First-principles data

1. As1 Ba1 Cd1 F1 (P4/nmm, No. 129): r²SCAN+rVV10 unit cell volume 183.7 Å³, number of atoms in the cell 8